Computed values

Calculations on a germanium-for-silicon substitution neighboring a carbon-for-nitrogen substitution in β-Si3N4 (space group P63/m, No. 176) with hybrid DFT (HSE06) (remark: some electrons of C_N–Ge_Si(-3) may be the host's own) yield a total magnetic moment in charge state -3 of 0 μ_B.